DFT (PBEsol) run on Co4 Mg1 Ni1 Si2 [#123] (remark: the magnetic order is undecided) finished: total magnetic moment = 0.00 μB per formula unit
r2SCAN+rVV10 run on GaVO3 [R-3] finished: magnetic moment = 0.00 μB per formula unit
DFT (r2SCAN) run on Ba1 Cu2 H1 [#156] finished: net magnetic moment = 0.00 μB/formula unit
DFT (r2SCAN) run on Rb2NaErF6 [Fm-3m] (remark: 4f moments left out) finished: net magnetic moment per f.u. = 0.00 μ_B
DFT (PBEsol) run on Co5 W1 [#65] (remark: another spin order may be lower) finished: total magnetic moment per formula unit = 4.50 μB
r2SCAN+rVV10 run on In4W6N9 [P-62m] finished: net moment per formula unit = 0.00 μB
hybrid DFT (HSE06) run on Ba1 Ge1 N8 Si5 [#31] finished: magnetic moment = 0.00 μB/formula unit
DFT (PBEsol) run on Bi12 Mo3 O36 Te2 W1 [#1] finished: total magnetic moment per formula unit = 0.00 μB
mBEEF run on Al1 Ni1 O6 Sc2 [#146] (remark: another spin order may be lower) finished: total magnetic moment = 1.0 μB per formula unit
r2SCAN+rVV10 run on CsRbSnClF3 [Pnma] finished: net magnetic moment = 0.00 μB/formula unit
DFT (r2SCAN) run on Ge1 O4 Si1 [#109] finished: total magnetic moment per formula unit = 0.00 μB
r2SCAN+rVV10 run on Tc1 U2 [#65] finished: net moment per formula unit = 0.22 μB
DFT (r2SCAN) run on NiPd3Si4 [P21/m] finished: magnetic moment = 0.00 μB per formula unit
DFT (r2SCAN) run on Ag1 Co2 Cu1 [#8] (remark: another spin order may be lower) finished: net magnetic moment per f.u. = 3.67 μ_B
r2SCAN+rVV10 run on H1 O8 V3 [#11] finished: net moment per formula unit = 0.00 μB
r2SCAN+D3(BJ) run on Re2 S4 Te2 V1 [#156] (remark: another spin order may be lower) finished: total magnetic moment = 1.47 μB per formula unit
DFT (r2SCAN) run on Cu1 Ni1 Rh1 [#156] finished: net moment = 1.36 μB/formula unit
r2SCAN+rVV10 run on Na2 Pd3 Pt1 Se6 [#164] finished: total magnetic moment = 0.00 μB/formula unit
r2SCAN+U run on Co1 Mo1 O6 Sr2 [#12] finished: net magnetic moment = 0.00 μB per formula unit
DFT (r2SCAN) run on Ca3 Pt1 Si5 [#189] finished: total magnetic moment per formula unit = 0.00 μB
r2SCAN+U run on Cu1 Mn1 Mo1 O5 [#15] finished: net moment = 0.00 μB/formula unit
DFT (PBEsol) run on Co1 La6 O12 [#148] finished: net magnetic moment = 3.00 μB per formula unit
r2SCAN+rVV10 run on BaLa2F8 [C2/m] finished: total spin moment = 0.00 μB/formula unit
DFT (r2SCAN) run on K1 Mg2 N2 [#12] finished: total magnetic moment = 1.0 μB/formula unit
DFT (r2SCAN) run on Co1 Mg1 Sn4 [#140] finished: magnetic moment = 1.04 μB/formula unit
r2SCAN+rVV10 run on As1 P1 S1 Sn1 [#31] finished: net moment per formula unit = 0.00 μB
optB86b-vdW run on Po2Te [C2] finished: magnetic moment per formula unit = 0.00 μB
DFT (PBEsol) run on μ-Ta₇Fe₆ (remark: other calculations of this phase find no net moment) finished: total magnetic moment per formula unit = 6.43 μB
DFT (r2SCAN) run on VCu8 [I4/mmm] (remark: another spin order may be lower) finished: total magnetic moment = 2.82 μB per formula unit
DFT (r2SCAN) run on LiNbSiO5 [Cc] finished: total spin moment per formula unit = 0.00 μB
r2SCAN+rVV10 run on 1T-HfS₂ finished: magnetic moment = 0.00 μB per formula unit
r2SCAN+rVV10 run on L10 PdZn [P4/mmm] finished: total magnetic moment per formula unit = 0.00 μB